DFT results

[MS0] K2CdPbO4 in P2/m, neutral K vacancy (site 2 of 2), 32-atom cell: net spin moment of the cell = 0.999 μB, largest spin moment on one atom = 0.110 μB
[DFT-PBEsol] As3 In8 P2 Sb3 in Cm, Zn at the In position (site 1 of 8), 1 out of 24 (remark: doubtful): net spin moment of the cell = 0.321 μB, largest spin moment on one atom = 0.037 μB
[optB88-vdW] Ba2 La1 O6 Ta1 in R-3, Pd at the Ta position, 1 out of 4: net spin moment of the cell = 1 μB, largest spin moment on one atom = 0.272 μB
[GAM] Fe6PdNi5 in Cmmm, neutral Fe vacancy (next to 4 Fe, 6 Ni and 2 Pd), 36-atom cell (remark: doubtful): net spin moment of the cell = 60.51 μB
[DFT (r2SCAN)] MnBiSe2I in C2/m, Pb substituting for Bi, 1 in 6 (remark: not the ground state): net spin moment of the cell = 29 μB, largest spin moment on one atom = 4.544 μB
[TM] ilmenite NiTiO3, Cu at the Ni position, doped with 12.5% copper (remark: not the ground state; doubtful: the moment doesn't fit the electron count, so bands are partly filled on this k-mesh): net spin moment of the cell = 13.96 μB, largest spin moment on one atom = 1.596 μB
[r²SCANh] chalcopyrite CuBSe2 in I-42d, Ga at the Cu position, 1 out of 8 (remark: doubtful): net spin moment of the cell = 0.250 μB, largest spin moment on one atom = 0.056 μB
[DFT (r2SCAN)] Ni3V2O8 in Cmce, Au substituting for Ni (site 2 of 2), 1 in 6: net spin moment of the cell = 11 μB, largest spin moment on one atom = 1.652 μB
[TASK] Ga1 Rh1 Ti1 V1 in F-43m, Ag at the Rh position, 1 out of 8: net spin moment of the cell = 26 μB, largest spin moment on one atom = 2.535 μB
[DFT (r2SCAN)] 6H-BaRuO3 in P63/mmc, Cu substituting for Ru (site 2 of 2), 1 in 6 (remark: doubtful): net spin moment of the cell = 0.839 μB, largest spin moment on one atom = 1.547 μB
[DFT-PBEsol] Mg1 Ni2 O5 in C2221, neutral O vacancy (next to 2 Mg and 2 Ni), calculated in a cell of 32 atoms: net spin moment of the cell = 0.000 μB, largest spin moment on one atom = 0.811 μB
[HSEsol] Nb1 O4 V1 in I-4m2, S at the O position (next to 1 Nb and 2 V), 1 out of 20: net spin moment of the cell = 10 μB, largest spin moment on one atom = 1.624 μB
[DFT (r2SCAN)] CsH2I in Pmmn, S substituting for I, 1 in 8: net spin moment of the cell = 1 μB, largest spin moment on one atom = 0.515 μB
[r²SCAN+rVV10] Ba1 Fe1 I1 O6 in P312, neutral Ba self-interstitial, calculated in a cell of 27 atoms (remark: not the ground state): net spin moment of the cell = 13 μB, largest spin moment on one atom = 3.900 μB
[DFT-PBEsol] cubic ZrV2O7 in Pa-3, La at the Zr position, 1 out of 4: net spin moment of the cell = 0.982 μB, largest spin moment on one atom = 0.047 μB
[r²SCAN+rVV10] Ag2 Ba2 F2 Se1 Te1 in P4mm, Sb at the Te position, 1 out of 4 (remark: doubtful): net spin moment of the cell = 0.333 μB, largest spin moment on one atom = 0.089 μB
[vdW-DF2] LaYO3 in P-6m2, neutral La vacancy, 30-atom cell: net spin moment of the cell = 3 μB, largest spin moment on one atom = 0.231 μB
[hybrid DFT (HSE06)] ordered InAs0.8Sb0.2 in Cm, neutral In vacancy (next to 4 As), calculated in a cell of 30 atoms (remark: doubtful): net spin moment of the cell = 0.001 μB, largest spin moment on one atom = 0.023 μB
[DFT-PBEsol] Co1 La1 N3 in C2/m, Fe at the Co position, doped with 25% iron: net spin moment of the cell = 1 μB, largest spin moment on one atom = 0.774 μB
[DFT (r2SCAN)] Cu1 K1 S3 Th1 in Cmcm, neutral Cu vacancy, calculated in a cell of 36 atoms: net spin moment of the cell = 1 μB, largest spin moment on one atom = 0.154 μB
[DFT (LDA)] Br2 Cl2 Mn1 in P-1, Bi at the Mn position, 1 out of 6: net spin moment of the cell = 14.01 μB, largest spin moment on one atom = 2.733 μB
[r²SCAN+rVV10] Ca3Al3Si2NbO14 in P321, Ge substituting for Al, 1 in 6: net spin moment of the cell = 1 μB, largest spin moment on one atom = 0.238 μB
[optPBE-vdW] Cd5Zn3S6Te2 in R3m, neutral Te vacancy (site 1 of 2), 48-atom cell (remark: doubtful): net spin moment of the cell = 0.210 μB, largest spin moment on one atom = 0.043 μB
[DFT (LDA)] As2 Cs2 Ge1 in Ibam, Se at the As position, 1 out of 12: net spin moment of the cell = 1 μB, largest spin moment on one atom = 0.212 μB